Simulation summary

Task: estimate the r²SCAN result for V₃Re₃Os₂B₄ (P1) (spin polarization neglected).
Answer: volumetric mass density 14.33 g/cm³, E_coh per atom 6.94 eV per atom and DOS at the Fermi level 0.54 per eV per atom

Q: What does r2SCAN+D4 give for GeH₄ (I4/mmm)?
A: The volumetric mass density is 2.78 g/cm³ and the signed distance to the hull of all other phases (positive above) is 374 meV atom⁻¹.

Task: estimate the r2SCAN+rVV10 result for Ba₂Mo₃Sb₃ (P6̄m2).
Answer: volumetric mass density 6.93 g/cm³, E_coh per atom 4.46 eV per atom and DOS at the Fermi level 0.12 per eV per atom

Q: What does GGA-PBEsol give for Sr₂AgGaI (R3m)?
A: The volumetric mass density is 5.15 g/cm³ and the DOS at the Fermi level is 0.55 per eV per atom.

Q: What does r²SCAN give for Ni₄GeP (P2₁/m)?
A: The volumetric mass density is 8.18 g/cm³, the E_coh per atom is 4.68 eV per atom and the DOS at the Fermi level is 0.445 per eV per atom.

Task: estimate the r²SCAN result for Ba₂BeAs₂ (Cmce).
Answer: volumetric mass density 4.39 g/cm³, signed distance to the hull of all other phases (positive above) 38 meV atom⁻¹ and E_coh per atom 3.78 eV per atom

Q: What does r2SCAN+rVV10 give for TeBr₂Cl₂ (I4̄2m)?
A: The volumetric mass density is 3.63 g/cm³, the signed distance to the hull of all other phases (positive above) is 7 meV atom⁻¹ and the E_coh per atom is 2.21 eV per atom.

Task: estimate the GGA-PBEsol result for LaTiN₂ (P4/nmm).
Answer: volumetric mass density 6.38 g/cm³ and DOS at the Fermi level 0.34 per eV per atom

Q: What does GGA-PBE give for YNiAs (P4/nmm)?
A: The volumetric mass density is 6.83 g/cm³, the E_coh per atom is 4.94 eV per atom and the DOS at the Fermi level is 0.38 per eV per atom.

Q: What does r2SCAN+rVV10 give for Mn5As2Te2 (P-3m1)?
A: The volumetric mass density is 5.44 g/cm³, the signed distance to the hull of all other phases (positive above) is 43 meV atom⁻¹ and the E_coh per atom is 3.59 eV per atom.

Q: What does r²SCAN give for Na₂PbTiO₄ (Cm)?
A: The volumetric mass density is 4.88 g/cm³ and the E_coh per atom is 4.88 eV per atom.

Q: What does r2SCAN+rVV10 give for CsZr₂Cl₉ (R3m)?
A: The volumetric mass density is 2.56 g/cm³ and the E_coh per atom is 4.27 eV per atom.

Task: estimate the GGA-PBEsol result for Cs2PdTe2 (Immm).
Answer: volumetric mass density 5.62 g/cm³

Task: estimate the r2SCAN+rVV10 result for RbHgSeBr (C222₁).
Answer: volumetric mass density 5.84 g/cm³, signed distance to the hull of all other phases (positive above) 57 meV atom⁻¹ and E_coh per atom 2.50 eV per atom

Task: estimate the r2SCAN+rVV10 result for NiGa (P213).
Answer: volumetric mass density 8.81 g/cm³, signed distance to the hull of all other phases (positive above) -1 meV atom⁻¹, E_coh per atom 4.38 eV per atom and DOS at the Fermi level 0.34 per eV per atom

When KLaO2 (α-NaFeO2 type, R-3m) is measured, the density is 4.68 g/cm³ (powder, directly measured, not X-ray density).
Task: estimate the r²SCAN result for KLaO₂ (P6₃/mmc).
Answer: volumetric mass density 4.86 g/cm³, signed distance to the hull of all other phases (positive above) 128 meV atom⁻¹ and E_coh per atom 5.35 eV per atom

Task: estimate the PBE0 result for cubic perovskite BaNbO₃ (Pm3̄m).
Answer: volumetric mass density 6.80 g/cm³

Task: estimate the r²SCAN result for Be₄H₃Cl₅ (P2).
Answer: volumetric mass density 1.79 g/cm³ and E_coh per atom 3.40 eV per atom

Task: estimate the r²SCAN result for Mg2RhAu (Fm-3m).
Answer: volumetric mass density 9.15 g/cm³, E_coh per atom 3.63 eV per atom and DOS at the Fermi level 0.53 per eV per atom

In the lab, BaF2 (Fm-3m) shows a density of 4.89 g/cm³ (printed as specific gravity) and a cohesive energy of 5.29 eV per atom (fluorite).
Q: What does r2SCAN+rVV10 give for cubic BaF₂ (Fm3̄m)?
A: The volumetric mass density is 4.97 g/cm³ and the E_coh per atom is 5.56 eV per atom.

Q: What does GGA-PBE give for LaCu3S3 (Cmcm)?
A: The volumetric mass density is 5.56 g/cm³, the signed distance to the hull of all other phases (positive above) is 35 meV atom⁻¹ and the E_coh per atom is 4.30 eV per atom.

Q: What does r2SCAN+D4 give for SbCNCl₆ (Cm)?
A: The volumetric mass density is 2.10 g/cm³ and the signed distance to the hull of all other phases (positive above) is 146 meV atom⁻¹.

Task: estimate the r²SCAN result for MgMnN₂ (R3̄m).
Answer: volumetric mass density 4.92 g/cm³, signed distance to the hull of all other phases (positive above) -170 meV atom⁻¹ and E_coh per atom 4.48 eV per atom

Experiment gives PbSnS2 (teallite, Pnma) a density of 6.501 g/cm³.
Task: estimate the GGA-PBE result for PbSnS2 (P4/mmm).
Answer: volumetric mass density 6.20 g/cm³, signed distance to the hull of all other phases (positive above) 28 meV atom⁻¹, E_coh per atom 3.53 eV per atom and DOS at the Fermi level 0.011 per eV per atom

Task: estimate the r²SCAN result for WSi₂N₄ (P6₃/mmc).
Answer: volumetric mass density 6.71 g/cm³, signed distance to the hull of all other phases (positive above) -74 meV atom⁻¹ and E_coh per atom 6.32 eV per atom

Q: What does r²SCAN give for YPaW₂N₆ (Imm2)?
A: The volumetric mass density is 10.71 g/cm³, the E_coh per atom is 6.70 eV per atom and the DOS at the Fermi level is 0.37 per eV per atom.

Q: What does r²SCAN give for HfCr₆Be₆ (Immm)?
A: The volumetric mass density is 6.00 g/cm³, the signed distance to the hull of all other phases (positive above) is 174 meV atom⁻¹, the E_coh per atom is 3.86 eV per atom and the DOS at the Fermi level is 0.50 per eV per atom.

Q: What does r²SCAN give for Sm₃BiO₇ (Amm2)?
A: The volumetric mass density is 8.02 g/cm³ and the signed distance to the hull of all other phases (positive above) is 29 meV atom⁻¹.

Task: estimate the PBE+U result for LiMnFe4O8 (C2/m).
Answer: volumetric mass density 4.58 g/cm³

Task: estimate the r²SCAN result for HfNiBC (Pm).
Answer: volumetric mass density 9.91 g/cm³, signed distance to the hull of all other phases (positive above) 309 meV atom⁻¹, E_coh per atom 6.61 eV per atom and DOS at the Fermi level 0.45 per eV per atom

In experiments on BiOCl (P4/nmm), the density is 7.72 g/cm³ (bismoclite).
Task: estimate the r2SCAN+D4 result for tetragonal BiOCl (P4/nmm).
Answer: volumetric mass density 7.70 g/cm³

Task: estimate the r²SCAN result for Ag₂VO₄ (C2/m).
Answer: volumetric mass density 5.77 g/cm³, signed distance to the hull of all other phases (positive above) 34 meV atom⁻¹ and E_coh per atom 4.46 eV per atom